Hf₃TiRh₄Bi₄ (No. 215) | DD-r2SCANH | computed direct band gap: 1.118 eV
KLaS₂ (potassium lanthanum sulfide) (No. 166), (112̄0) surface plane, 8.5 Å film | DFT-HSE06 | computed direct band gap: 3.494 eV